TaCrO₄ in P2₁/c by r2SCAN+U -> m_e* (4° from [001]) 0.45 m_e, electron effective mass along the b axis 0.89 m_e, electron effective mass at 4° from the normal to the bc plane 6.0 m_e
AlAuS₂ in R-3m by r²SCAN -> in-plane (ab) electron effective mass 0.28 m_e, electron effective mass along the c axis 0.46 m_e
RbYSe₂O₆ in Pnma by r²SCAN -> electron effective mass along the b axis 2.3 m_e, electron effective mass along the c axis 4.7 m_e, electron effective mass along a 8.0 m_e
NpAgCa₂O₆ in C2/m by r²SCAN -> electron effective mass along the c axis 2.1 m_e, electron effective mass along the b axis 2.8 m_e
α-AlLiO₂ in R-3m by r²SCAN -> in-plane (ab) electron effective mass 0.47 m_e, electron effective mass along the c axis 0.72 m_e
TiOS in P2₁/m by r2SCAN+rVV10 -> electron effective mass m_e* at 3° from a 1.4 m_e, electron effective mass along the b axis 1.7 m_e, electron effective mass at 3° from c* 13 m_e
WCoCa₂O₆ in C2/m by r2SCAN+U -> electron effective mass along the b axis 0.83 m_e, electron effective mass at 26° from c* 5.0 m_e, electron effective mass m_e* at 6° to [10−1] 24 m_e
BaH₄S₃ in Pmc2₁ by r2SCAN+rVV10 -> electron effective mass along a 0.51 m_e, electron effective mass along the c axis 0.97 m_e, electron effective mass along the b axis 2.1 m_e